## NaCl(100) grown on TlI(111)
r2SCAN+rVV10 with HSE06 band edges results
ΔE$_v$ (NaCl relative to TlI): -2.03 eV
ΔE$_c$ (NaCl relative to TlI): 2.41 eV

## ZrMn$_6$Ge$_5$Sb [P$\bar{6}$m2]
r2SCAN results
N(E$_F$) with SOC: 0.34 per eV per atom

## Cu3Ta2O8 [P-1]
PBEsol results
cell volume per atom: 11.5 A^3/atom

## Sr6YMnB6O18 [P-1, triclinic], at 600 K
r2SCAN+U results
third-order anharmonic force in classically sampled thermal configurations as a percent of the harmonic force: 20
percent of heat-carrying phonon scattering due to four-phonon processes: 15
100 × κ$_C$/(κ$_P$ + κ$_C$): 43

## RbAu$_4$In$_2$ [I4/mcm]
r2SCAN results
In 5p electron count per atom (filled states): 2.3
occupied In 5p band center relative to the Fermi level: -3.39 eV

## arsenopyrite iron sulfarsenide
r2SCAN results
V$_{zz}$ at the Fe nucleus: -5.84 ×10²¹ V/m²
electric field gradient asymmetry η at the iron nucleus: 0.26
V$_{zz}$ at the As nucleus: 24.4 ×10²¹ V/m²
electric field gradient asymmetry η at the arsenic nucleus: 0.22
unsigned quadrupole coupling constant (QCC) of As: 183 MHz
maximum arsenic nuclear quadrupole resonance (NQR) frequency: 92.4 MHz

## NbPt3Si [Cmcm]
r2SCAN results
formation enthalpy: -0.60 eV/atom

## Ca$_2$SnTe$_3$ [P$\bar{3}$m1]
LDA results
remark: doubtful: it includes the strain energy of another functional's geometry
formation enthalpy: -1.18 eV/atom

## SrCoSb2 [P21/m]
r2SCAN+rVV10 results
unscreened plasma frequency: 2.30 eV
Fermi-surface rms average of v$_F$: 3.83 ×10⁵ m/s
resistivity–mean free path product (ρλ): 39.1 ×10⁻¹⁶ Ω m²
lowest free-carrier plasma energy: 1.06 eV
ω$_p$,max: 3.55 eV
best-axis ρλ: 17.2 ×10⁻¹⁶ Ω m²

## BaBi$_6$O$_4$(AsO$_4$)$_4$ [P$\bar{1}$]
HSE06 results
calculated bandgap: 4.69 eV

## Cr$_2$AlC(10$\bar{1}$0) grown on NiGe(101)
r2SCAN+rVV10 results
work of separation per unit area: 2.18 J/m²
minimum distance across the interface d$_{min}$: 2.16 Å
ΔΦ (Cr$_2$AlC relative to NiGe): -0.53 eV

## VMnPd14 [P4/mmm]
r2SCAN results
volume magnetization μ$_{0M}$: 0.25 T
spin polarisation at the Fermi level: -46 %